compound, symmetry, functional, remark, result
Si7C, Amm2, hybrid DFT (HSE06), -, conventional cell volume 277.8 Å³; number of formula units Z 2
TaN, "P6_3/mmc, hexagonal", r2SCAN+rVV10, -, conventional cell volume (Z = 2) 43.00 Å³
TlCaBr3, "Pnma, orthorhombic", HSEsol, -, conventional cell volume (20 atoms) 651.2 Å³; volume per atom 32.56 Å³
CaPb2, P63/mmc, SevenNet-l3i5 (machine-learned potential), doubtful: it relaxed to a cell whose proportions differ from the given one's by over 8%, conventional cell volume 200.5 Å³; number of atoms in the cell 6
Ba4SbTe2Br, "I4/mmm, tetragonal", hybrid DFT (HSE06), -, conventional cell volume 689.0 Å³; number of formula units Z 2; volume per atom 43.06 Å³
HfGeO4, "Cmmm, orthorhombic", rSCAN, -, conventional cell volume 130.8 Å³; number of formula units Z 2; volume per atom 10.90 Å³
thortveitite-type In2Ge2O7, "C2/m, monoclinic", r2SCAN+D3(BJ), -, conventional cell volume (Z = 2) 283.3 Å³
KHgInCl6, "P-31c, trigonal", r2SCAN+rVV10, -, conventional cell volume (18 atoms) 518.9 Å³; volume per atom 28.83 Å³
Sc7AlN8, C2/m, SevenNet-0 (machine-learned potential), -, conventional cell volume (32 atoms) 354.9 Å³
SrMgF4, "P2_1/c, monoclinic", DFT (r2SCAN), -, conventional cell volume 160.7 Å³; number of formula units Z 2
NaAlH4, "I4_1/a, tetragonal", DFT (PBEsol), -, conventional cell volume 261.9 Å³; number of atoms in the cell 24
Li3BaP2, C2/m, DFT (r2SCAN), -, conventional cell volume 473.0 Å³; number of formula units Z 4